Computed values

triclinic Cd₄Sn₄SeSTe₆ (P1̄), in the unit cell of Sn₄Ge₄SeSTe₆; r²SCAN; density of states within about 0.4 eV of the Fermi level 0.149 states/eV per atom
monoclinic Ni₅Ir₃Si₈ (Cm), neutral Ni vacancy defect (next to 2 Ir, 2 Ni and 6 Si), supercell of 32 atoms; r²SCAN; density of states within about 0.4 eV of the Fermi level 0.237 states/eV per atom
hexagonal Pb₃CdZr₅ (P6₃/mcm); OFR2; density of states within about 0.4 eV of the Fermi level 0.772 states/eV per atom
hexagonal Pb₇SnRu (P6̄); r²SCAN; density of states within about 0.4 eV of the Fermi level 0.522 states/eV per atom; shear modulus (Hill average) 9.27 GPa; Young's modulus (Hill average) 26.07 GPa; Poisson's ratio (Hill average) 0.405; longitudinal speed of sound in a polycrystal 2.306 km/s; transverse speed of sound in a polycrystal 0.920 km/s
tetragonal Mn₂LaGeSi (I4mm), ferromagnetic order; mBEEF; density of states within about 0.4 eV of the Fermi level 0.803 states/eV per atom; spin polarisation near the Fermi level -9.34 %; largest spin moment on one atom 3.196 μB
trigonal Al₂Cr₃TaC₂ (P3m1); HSE06; density of states within about 0.4 eV of the Fermi level 0.359 states/eV per atom
orthorhombic GaInW₂O₈ (Imm2), pressurized to 1.5 GPa; WC; density of states within about 0.4 eV of the Fermi level 0.444 states/eV per atom
Sr2PdCuAs2 (P-6m2), neutral As-on-Cu antisite, 24-atom cell; v2-sregTM (remark: doubtful); density of states within about 0.4 eV of the Fermi level 0.256 states/eV per atom
tetragonal SnAg₂BeSe₄ (I4̄2m), Sn-site Pb, sublattice concentration 1/4; PBEsol; density of states within about 0.4 eV of the Fermi level 0.276 states/eV per atom
Pd2Si (P-62m), Mn substituting for Si (site 1 of 2), 11.1% Mn; r²SCAN; density of states within about 0.4 eV of the Fermi level 0.278 states/eV per atom; spin polarisation near the Fermi level 4.17 %; net spin moment of the cell 4.714 μB; largest spin moment on one atom 4.225 μB
HfTi2PdNi3P4 (Pm), at 8 GPa; HSE06; density of states within about 0.4 eV of the Fermi level 0.165 states/eV per atom
Ti2Rh (I4/mmm), Cu substituting for Ti, 1 in 18; PBEsol; density of states within about 0.4 eV of the Fermi level 0.805 states/eV per atom
orthorhombic CoTa (Cmcm); PBEsol; density of states within about 0.4 eV of the Fermi level 1.116 states/eV per atom
L12 Cu₃Pd (Pm3̄m), Pd-site Mg, sublattice concentration 1/8; LDA (remark: doubtful); density of states within about 0.4 eV of the Fermi level 0.317 states/eV per atom
orthorhombic ZnY₃N (Cmcm), (100) slab, 5.3 Å thick layer; PBEsol; density of states within about 0.4 eV of the Fermi level 0.976 states/eV per atom
Mg2Ir3Zn3 (Amm2); vdW-DF2; density of states within about 0.4 eV of the Fermi level 0.527 states/eV per atom
trigonal Ta₂ZrSiC₄ (P3m1); r2SCAN+SOC; density of states within about 0.4 eV of the Fermi level 0.429 states/eV per atom
hexagonal Zr₂Hf₃Sc (P6̄2m), neutral Zr vacancy defect, supercell of 48 atoms; PBEsol; density of states within about 0.4 eV of the Fermi level 0.962 states/eV per atom
monoclinic IrY₂Si₂ (C2/m), Ir-site Rh, sublattice concentration 1/6; LDA; density of states within about 0.4 eV of the Fermi level 0.614 states/eV per atom
Ba5SrLa2In8 (I4/mmm); r2SCAN+SOC; density of states within about 0.4 eV of the Fermi level 0.633 states/eV per atom
Mg4La2AuAg (Amm2), Amm2 order with 44% unlike pairs; PBEsol; density of states within about 0.4 eV of the Fermi level 0.644 states/eV per atom; energy relative to the Amm2 order with 67% unlike pairs -1.057 meV/atom
Ca3HfPd4 (P4/mmm), Zr substituting for Hf, 1 in 4; HSE06 (remark: doubtful); density of states within about 0.4 eV of the Fermi level 0.411 states/eV per atom
trigonal Mo₃TiS₂Se₆ (P3m1); PBEsol; density of states within about 0.4 eV of the Fermi level 0.158 states/eV per atom
hexagonal V₆MgP₄ (P6̄m2), P-site Se (6-fold site), sublattice concentration 1/12; r2SCAN+SOC; density of states within about 0.4 eV of the Fermi level 0.798 states/eV per atom